Calculated properties

Compound; Space group; Theory; Remark; Result
Pt4NiHg; No. 123; AM05+SOC; another spin order may be lower; total spin moment 1.10 μB per formula unit
Co4VGeO8; No. 1; r2SCAN; another spin order may be lower; total moment μ_tot 11.00 μB per formula unit
Lu2Co3Al; No. 166; r2SCAN; the magnetic order is undecided; total magnetic moment per formula unit 3.86 μB
Cd5(BO3)3F; No. 8; r2SCAN; -; total spin moment 0.00 μB per formula unit
FeCoBe4; No. 216; r2SCAN; -; total spin moment per formula unit 4.21 μB
Y4IrCd; F-43m; r2SCAN; -; total magnetization per formula unit 0.00 Bohr magnetons
Y3AlO6; Cmc21; HSE06; -; magnetic moment 0.00 μB per formula unit
normal spinel MgIn2S4; -; r2SCAN; -; magnetic moment 0.00 μB per formula unit
MnGeTe3; No. 12; r2SCAN; -; total magnetic moment per formula unit 4.0 μB
hauerite (MnS2); No. 205; PBEsol; -; magnetic moment per formula unit 1.01 μB
Nd2FeNiO6; No. 123; PBEsol; another spin order may be lower; magnetic moment 9.76 μB/formula unit
TbHg; No. 221; SCAN+rVV10; other calculations of this phase find no net moment; total magnetic moment 6.61 μB per formula unit
NiZnAl2; No. 123; r2SCAN; -; magnetic moment 0.00 μB per formula unit
Li2Sr3Sn5; No. 63; r2SCAN; -; net magnetic moment 0.00 μB/formula unit
TiMn2Ga3; No. 65; PBEsol; other calculations of this phase find no net moment; magnetic moment 4.96 μB per formula unit
RbLiY2Te4; No. 166; r2SCAN; -; total moment μ_tot 0.00 μB per formula unit
Ag2SnBr6; R-3; r2SCAN+rVV10; -; net moment per formula unit 0.00 μB
LiMg2Bi2; No. 12; r2SCAN+rVV10; -; net magnetic moment 0.00 μB/formula unit
6H hexagonal perovskite BaGeO3; -; r2SCAN; -; magnetic moment per formula unit 0.00 μB
SrZnGe2O6; No. 12; HSE06; -; magnetic moment 0.00 μB per formula unit
Cu2BeSiO4; No. 121; r2SCAN+rVV10; -; net moment per formula unit 0.00 μB
LuPaO4; I41/amd; r2SCAN; -; magnetic moment per formula unit 0.00 μB
GdMg4Tl3; No. 123; r2SCAN; -; total moment μ_tot 0.00 μB per formula unit
Mo5Ge3; P63/mcm; revPBE+D3; -; magnetic moment 0.00 μB per formula unit
NaCoMnF6; No. 102; PBE+U; another spin order may be lower; total magnetic moment per formula unit 7.00 μB
tr3-CaSi2; -; r2SCAN+rVV10; -; net magnetic moment 0.00 μB per formula unit
Mg2FeTaO6; No. 146; r2SCAN+U; -; magnetic moment 0.00 μB/formula unit
K2OsO2Cl4; No. 139; r2SCAN; -; magnetic moment 0.00 μB per formula unit
hexagonal V2N; -; r2SCAN; -; net magnetic moment 0.00 μB per formula unit
Sr2Mg2SbAs3; Imm2; r2SCAN+rVV10; -; magnetic moment 0.00 μB per formula unit
Ti6CoCuRh4; No. 139; BEEF-vdW; "doubtful; another spin order may be lower"; total magnetic moment 1.32 μB per formula unit
W2TeSeS2; No. 31; vdW-DF3-opt2; -; net magnetic moment 0.00 μB/formula unit